First-principles data

Ca3Si3Zn2 [Cmcm] by DFT (r2SCAN) -> unscreened plasma energy of free electrons 2.50 eV, least unscreened plasma energy over polarisations 1.58 eV, lowest plasmon 13.58 eV, sunlight absorbed by an opaque piece 54 %, daylight through a 10 nm film 25 %, width of hyperbolic range 0.13 eV
Tb5Ge3C [P63/mcm] by DFT (r2SCAN) -> unscreened plasma energy of free electrons 1.85 eV, least unscreened plasma energy over polarisations 1.07 eV, lowest plasmon 15.21 eV, sunlight absorbed by an opaque piece 54 %, daylight through a 10 nm film 29 %, width of hyperbolic range 0.00 eV
IrMnO4 [I41md] by r2SCAN+U -> unscreened plasma energy of free electrons 1.74 eV, least unscreened plasma energy over polarisations 1.44 eV, lowest plasmon 9.91 eV, sunlight absorbed by an opaque piece 65 %, daylight through a 10 nm film 54 %, width of hyperbolic range 0.00 eV
Zr6B2CS3 [C2/m] by DFT (r2SCAN) -> unscreened plasma energy of free electrons 4.21 eV, least unscreened plasma energy over polarisations 2.44 eV, lowest plasmon 19.86 eV, sunlight absorbed by an opaque piece 51 %, daylight through a 10 nm film 36 %, width of hyperbolic range 0.71 eV
In3Te [Imma] by r2SCAN+rVV10 -> unscreened plasma energy of free electrons 4.88 eV, least unscreened plasma energy over polarisations 4.32 eV, lowest plasmon 12.25 eV, plasmonic quality −ε1/ε2 at 633 nm 0.08, sunlight absorbed by an opaque piece 34 %, daylight through a 10 nm film 14 %
RhPt8 [I4/mmm] by DFT (r2SCAN) -> unscreened plasma energy of free electrons 7.34 eV, least unscreened plasma energy over polarisations 7.28 eV, plasmonic quality −ε1/ε2 at 633 nm 0.87, sunlight absorbed by an opaque piece 22 %, daylight through a 10 nm film 16 %, width of hyperbolic range 0.00 eV
Ca2MgZn6 [P-3m1] by DFT (r2SCAN) -> unscreened plasma energy of free electrons 5.61 eV, least unscreened plasma energy over polarisations 5.05 eV, lowest plasmon 11.18 eV, plasmonic quality −ε1/ε2 at 633 nm 2.0, sunlight absorbed by an opaque piece 19 %, daylight through a 10 nm film 33 %
CaMnBi2 [P4/nmm] by r2SCAN+rVV10 -> unscreened plasma energy of free electrons 4.60 eV, least unscreened plasma energy over polarisations 0.34 eV, lowest plasmon 13.83 eV, sunlight absorbed by an opaque piece 49 %, daylight through a 10 nm film 38 %, width of hyperbolic range 0.96 eV